Computed values

With r2SCAN+U, we obtain for K₄NaCe₃O₈ (R3̄m) an energy above hull of 23 meV/atom, a states at Fermi level of 0.68 per eV per atom, an unenhanced Sommerfeld coefficient of 25.6 mJ/(mol K²) and a density of 4.45 g/cm³.

Calculations on LaCo₅Ge₃ (Cmcm) with r2SCAN yield an energy above hull of 46 meV/atom, a cohesive energy of 4.63 eV/atom, a states at Fermi level of 0.37 per eV per atom, an unenhanced Sommerfeld coefficient of 7.83 mJ/(mol K²) and a density of 7.95 g/cm³.

With r2SCAN, we obtain for La₃Rh₂B₂P₃ (I4/mmm) an energy above hull of 101 meV/atom, a cohesive energy of 5.71 eV/atom, a states at Fermi level of 0.07 per eV per atom, an unenhanced Sommerfeld coefficient of 1.6 mJ/(mol K²) and a density of 6.26 g/cm³.

Calculations on EuNi2Sb2 (I4/mmm) with r2SCAN yield an energy above hull of 24 meV/atom, a cohesive energy of 3.91 eV/atom, a states at Fermi level of 0.56 per eV per atom, an unenhanced Sommerfeld coefficient of 6.55 mJ/(mol K²), a density of 8.30 g/cm³ and a formation energy with spin-orbit coupling of -0.595 eV/atom.

With r2SCAN+rVV10, we obtain for Sn2SbSe6 (C2/m) an energy above hull of 21 meV/atom, a cohesive energy of 3.24 eV/atom, a states at Fermi level of 0.20 per eV per atom, an unenhanced Sommerfeld coefficient of 4.14 mJ/(mol K²), a density of 5.80 g/cm³ and a formation energy with spin-orbit coupling of -0.350 eV/atom.

With r2SCAN, we obtain for LaMg2In (P4/mmm) an energy above hull of 104 meV/atom, a cohesive energy of 2.74 eV/atom, a states at Fermi level of 0.60 per eV per atom, an unenhanced Sommerfeld coefficient of 5.64 mJ/(mol K²) and a density of 4.59 g/cm³.

Calculations on CaCo₄Si₆ (I4̄2m) with r2SCAN yield an energy above hull of 92 meV/atom, a cohesive energy of 4.84 eV/atom, a states at Fermi level of 0.30 per eV per atom, an unenhanced Sommerfeld coefficient of 7.7 mJ/(mol K²) and a density of 4.95 g/cm³.

With r2SCAN, we obtain for ordered LaMg₀.₇₅Zn₀.₂₅ (P4/mmm) an energy above hull of 4 meV/atom, a cohesive energy of 2.97 eV/atom, a states at Fermi level of 1.00 per eV per atom, an unenhanced Sommerfeld coefficient of 4.72 mJ/(mol K²) and a density of 4.78 g/cm³.

With r2SCAN, we obtain for Na3Pd5F12 (C2/m) an energy above hull of 56 meV/atom, a cohesive energy of 3.52 eV/atom, a states at Fermi level of 0.09 per eV per atom, an unenhanced Sommerfeld coefficient of 4.2 mJ/(mol K²) and a density of 4.84 g/cm³.

Calculations on Sc2Cr4Ni3C3 (C2/c) with r2SCAN yield an energy above hull of 16 meV/atom, a cohesive energy of 5.15 eV/atom, a states at Fermi level of 0.63 per eV per atom, an unenhanced Sommerfeld coefficient of 17.8 mJ/(mol K²) and a density of 6.18 g/cm³.

Calculations on VPt₆Ga (P4/mmm) with r2SCAN yield an energy above hull of 0.0 meV/atom, a cohesive energy of 5.72 eV/atom, a states at Fermi level of 0.63 per eV per atom, an unenhanced Sommerfeld coefficient of 11.92 mJ/(mol K²), a density of 18.05 g/cm³ and a formation energy with spin-orbit coupling of -0.494 eV/atom.

With r2SCAN, we obtain for Y₂PtCu₃Ga₄ (P4̄m2) an energy above hull of 35 meV/atom, a cohesive energy of 4.32 eV/atom, a states at Fermi level of 0.46 per eV per atom, an unenhanced Sommerfeld coefficient of 10.7 mJ/(mol K²), a density of 8.17 g/cm³ and a formation energy with spin-orbit coupling of -0.618 eV/atom.

With r2SCAN, we obtain for BaCu₂GaSe₄ (I4̄2m) an energy above hull of 73 meV/atom, a cohesive energy of 3.72 eV/atom, a states at Fermi level of 0.49 per eV per atom, an unenhanced Sommerfeld coefficient of 9.28 mJ/(mol K²) and a density of 5.59 g/cm³.

Calculations on Mn2BrCl5 (Amm2) with r2SCAN+U+rVV10 yield an energy above hull of 140 meV/atom, a states at Fermi level of 0.59 per eV per atom, an unenhanced Sommerfeld coefficient of 11.12 mJ/(mol K²) and a density of 3.15 g/cm³.

Calculations on LaMgIn₂Al (I4̄m2) with r2SCAN yield an energy above hull of 47 meV/atom, a cohesive energy of 3.22 eV/atom, a states at Fermi level of 0.54 per eV per atom, an unenhanced Sommerfeld coefficient of 6.30 mJ/(mol K²) and a density of 5.53 g/cm³.

Calculations on Sc₂Pt₄GaGe (Amm2) with r2SCAN yield an energy above hull of 5 meV/atom, a cohesive energy of 5.77 eV/atom, a states at Fermi level of 0.28 per eV per atom, an unenhanced Sommerfeld coefficient of 5.28 mJ/(mol K²), a density of 12.69 g/cm³ and a formation energy with spin-orbit coupling of -1.052 eV/atom.

With r2SCAN+rVV10, we obtain for Ba₄PdAg (C2/c) an energy above hull of 56 meV/atom, a cohesive energy of 2.99 eV/atom, a states at Fermi level of 0.82 per eV per atom, an unenhanced Sommerfeld coefficient of 11.58 mJ/(mol K²) and a density of 4.50 g/cm³.

Calculations on PdPt₃Sb₈ (R3̄) with r2SCAN yield an energy above hull of 1 meV/atom, a cohesive energy of 3.94 eV/atom, a states at Fermi level of 0.13 per eV per atom, an unenhanced Sommerfeld coefficient of 3.8 mJ/(mol K²), a density of 10.03 g/cm³ and a formation energy with spin-orbit coupling of -0.471 eV/atom.

Calculations on CoNi₂PtN (P4/mmm) with r2SCAN yield an energy above hull of 53 meV/atom, a cohesive energy of 4.93 eV/atom, a states at Fermi level of 0.80 per eV per atom, an unenhanced Sommerfeld coefficient of 9.45 mJ/(mol K²), a density of 11.82 g/cm³ and a formation energy with spin-orbit coupling of -0.024 eV/atom.

Calculations on Nb₅Sn (Cmmm) with r2SCAN yield an energy above hull of 28 meV/atom, a cohesive energy of 6.03 eV/atom, a states at Fermi level of 0.82 per eV per atom, an unenhanced Sommerfeld coefficient of 11.64 mJ/(mol K²), a density of 8.72 g/cm³ and a formation energy with spin-orbit coupling of -0.124 eV/atom.

With r2SCAN, we obtain for Sr3Pd6Sn2 (Im-3m) an energy above hull of 49 meV/atom, a cohesive energy of 3.99 eV/atom, a states at Fermi level of 0.59 per eV per atom, an unenhanced Sommerfeld coefficient of 15.4 mJ/(mol K²), a density of 7.61 g/cm³ and a formation energy with spin-orbit coupling of -0.668 eV/atom.

With r2SCAN, we obtain for CoRu3Ir12 (P4/mmm) an energy above hull of 10 meV/atom, a cohesive energy of 6.85 eV/atom, a states at Fermi level of 0.80 per eV per atom, an unenhanced Sommerfeld coefficient of 30.2 mJ/(mol K²), a density of 19.92 g/cm³ and a formation energy with spin-orbit coupling of -0.035 eV/atom.

With r2SCAN, we obtain for Bi2NiCoO6 (P21/c) an energy above hull of 50 meV/atom, a cohesive energy of 4.30 eV/atom, a states at Fermi level of 0.38 per eV per atom, an unenhanced Sommerfeld coefficient of 8.9 mJ/(mol K²), a density of 9.37 g/cm³ and a formation energy with spin-orbit coupling of -1.099 eV/atom.

Calculations on Ba₂Ir₃Al₉ (Cmcm) with r2SCAN yield an energy above hull of 48 meV/atom, a cohesive energy of 4.76 eV/atom, a states at Fermi level of 0.27 per eV per atom, an unenhanced Sommerfeld coefficient of 9.0 mJ/(mol K²), a density of 6.98 g/cm³ and a formation energy with spin-orbit coupling of -0.632 eV/atom.